Simulation summary

r2SCAN+rVV10 gives ordered Cs0.8Rb0.2Br in I4/mmm an energy of formation of -2.00 eV/atom.
r2SCAN meta-GGA predicts that MgAl2Ge2 in P-3m1 has an energy of formation of -0.13 eV/atom.
WC gives Ba2S3 in Cmc21 an energy of formation of -1.65 eV/atom.
GGA-PBEsol predicts that RuTa2 in P-3m1 has an energy of formation of -0.28 eV/atom.
r2SCAN meta-GGA predicts that Ni7Cr in P-6m2 has an energy of formation of 0.06 eV/atom.
r2SCAN meta-GGA predicts that Na2Cr2SiS6 in C2/m has an energy of formation of -1.12 eV/atom.
rev-vdW-DF2 gives PbSi4C5 in Cm (remark: doubtful: it includes the strain energy of another functional's geometry) an energy of formation of 0.13 eV/atom.
revPBE+D3 predicts that BaTi5O11 in P21/c has an energy of formation of -3.00 eV/atom.